Computed values

| formula | space group | system | method | remark | result |
|---|---|---|---|---|---|
| La2MgPdO6 | P21/c | electrons | r2SCAN + SOC | - | Seebeck coefficient at 600 K (doping 1e+18 per cm³) -748 μV/K; Seebeck coefficient at 600 K (doping 1e+19 per cm³) -550 μV/K; Seebeck coefficient at 600 K (doping 1e+20 per cm³) -353 μV/K; Seebeck coefficient at 600 K (doping 1e+21 per cm³) -164 μV/K |
| Zr₄Pd₃Pt | Pm, no. 6 | - | r2SCAN | - | volume 19.0 Å³ per atom |
| Mg₂YSi₂ | P4/mmm, no. 123 | - | PET-OMAD-S (machine-learned potential) | without LO-TO splitting | highest zone-center phonon frequency 481 cm⁻¹ |
| rutile TiO₂ | - | - | r2SCAN | - | net magnetic moment 0.00 μB per atom |
| KNaNpO₃ | C2/m, no. 12 | - | r2SCAN | - | volume 15.9 Å³ per atom |
| SrMg3Si2 | C2/m | - | r2SCAN | - | rms displacement at 298 K (Sr, a) 0.107 Å; rms displacement at 298 K (Sr, b) 0.103 Å; rms displacement at 298 K (Sr, c) 0.110 Å; rms displacement at 298 K (Mg, a) 0.100 Å; rms displacement at 298 K (Mg, b) 0.104 Å; rms displacement at 298 K (Mg, c) 0.110 Å |
| Ba₂AuSi | Cmcm, no. 63 | - | r2SCAN | - | field gradient Vzz (Si) -3.36 ×10²¹ V/m²; field gradient's asymmetry (Si) 0.82 |
| GaAs | - | zinc–hydrogen complex (Zn(Ga)–Hᵢ) | HSE06 | - | net spin moment (charge 0) 0 μB |